CdCu4Zr [F-43m, #216] (in the ZrCu4Zn lattice) was studied in PBEsol, where its density of states within about 0.2 eV of the Fermi level equals 0.211 states/eV per atom, its shear modulus (Hill average) equals 83.41 GPa, its Young's modulus (Hill average) equals 217.6 GPa, its elastic constant C11 equals 273.6 GPa, its elastic constant C12 equals 141.7 GPa and its elastic constant C44 equals 97.61 GPa.

Within PBEsol, Co3Pd5 [P4/mmm] (+3% biaxial strain in the (001) plane) is found to have a density of states within about 0.2 eV of the Fermi level of 1.184 states/eV per atom, a spin polarisation near the Fermi level of -76.44 %, a largest spin moment on one atom of 2.005 μB, a magnetocrystalline anisotropy (positive for an easy axis) of -0.089 meV/atom, a magnetocrystalline anisotropy per volume (positive for an easy axis) of -1.067 MJ/m³ and an orbital moment of the most magnetic element of 0.105 μB.

Within WC, Al4Ca [I4/mmm, #139] is found to have a density of states within about 0.2 eV of the Fermi level of 0.308 states/eV per atom.

Within TM, the (111) surface of L12 AgCu3 [Pm-3m] (8.6 Å film) is found to have a density of states within about 0.2 eV of the Fermi level of 0.278 states/eV per atom.

BaGaMgSn2 [I-4m2, #119] was studied in LDA, where its density of states within about 0.2 eV of the Fermi level equals 0.447 states/eV per atom.

NbVW [I4mm] was studied in r²SCAN, where its density of states within about 0.2 eV of the Fermi level equals 1.056 states/eV per atom and its mean Fermi velocity equals 4.428 10⁵ m/s.

MnPd [P4/mmm] (+3% biaxial strain in the (001) plane) was studied in PBEsol (remark: not the ground state), where its density of states within about 0.2 eV of the Fermi level equals 0.539 states/eV per atom, its mean Fermi velocity equals 5.454 10⁵ m/s, its spin polarisation near the Fermi level equals -45.24 %, its largest spin moment on one atom equals 3.965 μB, its energy relative to the unstrained cell equals 1.033 meV/atom and its mean in-plane stress, positive in tension equals -0.233 GPa. In experiments on unstrained MnPd (CuAuI type, P4/mmm), the ordered moment is 4.4 μB (for Mn, 298 K, neutron diffraction).

rutile vanadium(IV) oxide was studied in PBEsol, where its density of states within about 0.2 eV of the Fermi level equals 0.503 states/eV per atom, its spin polarisation near the Fermi level equals 83.08 % and its largest spin moment on one atom equals 0.801 μB.

Within vdW-DF-cx, CdZn2Zr [P4/mmm, #123] (in the MgZrZn2 lattice) is found to have a density of states within about 0.2 eV of the Fermi level of 0.431 states/eV per atom and a mean Fermi velocity of 6.116 10⁵ m/s.

Within r2SCAN+SOC, In4SSe [Amm2, #38] is found to have a density of states within about 0.2 eV of the Fermi level of 0.212 states/eV per atom.

Ge3Si4C3 [Cm] (+0.5% biaxial strain in the (100) plane) was studied in AM05, where its density of states within about 0.2 eV of the Fermi level equals 0.097 states/eV per atom.

As2CaLaPd2 [P-3m1, #164] (+1.2% uniaxial strain parallel to [11-20]) was studied in LDA, where its density of states within about 0.2 eV of the Fermi level equals 0.331 states/eV per atom.

CSi4 [C2/m, #12] was studied in PBEsol, where its density of states within about 0.2 eV of the Fermi level equals 0.093 states/eV per atom.

Within rev-vdW-DF2, C49 hafnium disilicide (+0.5% (010) biaxial strain) is found to have a density of states within about 0.2 eV of the Fermi level of 0.258 states/eV per atom.

The (100) face of AlPb2Ti5 [I4/mcm, #140] (film 10.6 angstroms in thickness) was studied in r2SCAN+SOC, where its density of states within about 0.2 eV of the Fermi level equals 1.238 states/eV per atom.

GaAl3N3As [P3m1] was studied in LAK, where its density of states within about 0.2 eV of the Fermi level equals 0.055 states/eV per atom.